Simulation summary

| formula | symmetry | system | method | remark | result |
|---|---|---|---|---|---|
| ordered In1.5Ga0.5O3 | Cmc2_1 | free carriers (electrons) | r2SCAN + spin-orbit coupling | - | Seebeck coefficient at 300 K (doping 1e+18 per cm³) -286 μV/K; Seebeck coefficient at 300 K (doping 1e+19 per cm³) -116 μV/K; Seebeck coefficient at 300 K (doping 1e+20 per cm³) -30 μV/K |
| C6H12MgO14P2 | P-1 | electrons | HSE06 + spin-orbit coupling | - | Seebeck coefficient at 300 K (doping 1e+18 per cm³) -675 μV/K; Seebeck coefficient at 300 K (doping 1e+19 per cm³) -476 μV/K; Seebeck coefficient at 300 K (doping 1e+20 per cm³) -277 μV/K; Seebeck coefficient at 300 K (doping 1e+21 per cm³) -80 μV/K |
| SrZr4(PO4)6 | R-3 | holes | r2SCAN + spin-orbit coupling | The holes are so heavy that they may hop rather than move in bands, which the calculation assumes | Seebeck coefficient at 300 K (doping 1e+18 per cm³) 779 μV/K; Seebeck coefficient at 300 K (doping 1e+19 per cm³) 580 μV/K; Seebeck coefficient at 300 K (doping 1e+20 per cm³) 382 μV/K; Seebeck coefficient at 300 K (doping 1e+21 per cm³) 181 μV/K |
| Cu1 In1 Si1 Te4 | I-4 | holes | HSE06 + spin-orbit coupling | - | Seebeck coefficient at 300 K (doping 1e+18 per cm³) 368 μV/K; Seebeck coefficient at 300 K (doping 1e+19 per cm³) 199 μV/K; Seebeck coefficient at 300 K (doping 1e+20 per cm³) 116 μV/K; Seebeck coefficient at 300 K (doping 1e+21 per cm³) 50 μV/K |
| Al1 O6 Y3 | R-3 | holes | r2SCAN + spin-orbit coupling | - | Seebeck coefficient at 300 K (doping 1e+18 per cm³) 700 μV/K; Seebeck coefficient at 300 K (doping 1e+19 per cm³) 502 μV/K; Seebeck coefficient at 300 K (doping 1e+20 per cm³) 305 μV/K; Seebeck coefficient at 300 K (doping 1e+21 per cm³) 116 μV/K |
| Cu1 In1 Mg2 S4 | I-42m | holes | HSE06 + spin-orbit coupling | - | Seebeck coefficient at 300 K (doping 1e+18 per cm³) 668 μV/K; Seebeck coefficient at 300 K (doping 1e+19 per cm³) 471 μV/K; Seebeck coefficient at 300 K (doping 1e+20 per cm³) 279 μV/K; Seebeck coefficient at 300 K (doping 1e+21 per cm³) 121 μV/K |
| GaAlP2 | I-42d | holes | r2SCAN + spin-orbit coupling | - | Seebeck coefficient at 300 K (doping 1e+18 per cm³) 553 μV/K; Seebeck coefficient at 300 K (doping 1e+19 per cm³) 357 μV/K; Seebeck coefficient at 300 K (doping 1e+20 per cm³) 180 μV/K; Seebeck coefficient at 300 K (doping 1e+21 per cm³) 51 μV/K |
| YbGa5 | I4/mmm | electrons | r2SCAN + spin-orbit coupling | The undoped crystal's own electrons and holes change the coefficient by 10 μV/K or more up to 10²¹ per cm³ at 300 K, up to 10²¹ at 600 K and up to 10²¹ at 900 K, and the second set's often at heavier doping and lower temperature too. Those values hang on the overlap, and on giving electrons and holes the same relaxation time. r2SCAN can close a real gap | Seebeck coefficient at 300 K (doping 1e+18 per cm³) -26 μV/K; Seebeck coefficient at 300 K (doping 1e+19 per cm³) -26 μV/K; Seebeck coefficient at 300 K (doping 1e+20 per cm³) -25 μV/K; Seebeck coefficient at 300 K (doping 1e+21 per cm³) -11 μV/K |